{"formula": "B1 Ba3 O3 P1", "sg": "P6_3/mmc, No. 194", "case": "vacant O site (VO), in the growth that favours it most", "xc": "r2SCAN with HSE06 band edges", "remark": "further charges may be stable", "energy of formation for net charge +2 with the electron chemical potential at the VBM [eV]": 0.20, "energy of formation for net charge +1 with the electron chemical potential at the VBM [eV]": 0.32, "energy of formation for net charge 0 with the electron chemical potential at the VBM [eV]": 1.17}
{"formula": "F1 Mg1 Sb1 Sr1", "sg": "P4/nmm, No. 129", "case": "substitutional Li on the Mg site (LiMg), in the growth that favours it most", "xc": "r2SCAN with HSE06 band edges", "energy of formation for net charge 0 with the electron chemical potential at the VBM [eV]": 0.74, "energy of formation for net charge -1 with the electron chemical potential at the VBM [eV]": 0.78}
{"formula": "Cu1 In1 Mg1 Te3", "sg": "Cm, No. 8", "case": "In antisite on the Mg site (InMg), in the growth that favours it most", "xc": "r2SCAN+rVV10 with HSE06 band edges", "energy of formation for net charge +1 with the electron chemical potential at the VBM [eV]": -0.58, "energy of formation for net charge 0 with the electron chemical potential at the VBM [eV]": 0.82, "energy of formation for net charge -1 with the electron chemical potential at the VBM [eV]": 2.50}
{"formula": "Ag3PS4 (silver tetrathiophosphate)", "sg": "Pmn2_1, No. 31", "case": "substitutional As on the S site (AsS), site 4b at 0.22 0.66 0.57, in the growth that favours it most", "xc": "r2SCAN with HSE06 band edges", "remark": "further charges may be stable", "energy of formation for net charge 0 with the electron chemical potential at the VBM [eV]": 0.95, "energy of formation for net charge -1 with the electron chemical potential at the VBM [eV]": 2.08}